DFT results

crystal	symmetry	functional	result
SrRhSn	#62	PBEsol	magnetic moment per formula unit 0.00 μB
Rh2IrTe3	P63/mmc	r2SCAN+rVV10	net moment 0.00 μB/formula unit